Q: What does r2SCAN meta-GGA give for rhodium(III) oxide(II) (temperature: 300)?
A: The lattice thermal conductivity along the most conductive direction at 300 K (BTE, r2SCAN) is 51.06 W/m·K, the Tr(κ$_{L}$)/3 of the isotopically pure material at 300 K (BTE, r2SCAN functional) is 48.20 W/m·K, the four-phonon scattering fraction for heat-carrying modes at 300 K from the Boltzmann transport equation with r2SCAN is 2 % and the thermal-conductivity-weighted median phonon mean free path at 300 K from r2SCAN BTE calculations is 121.1 nm.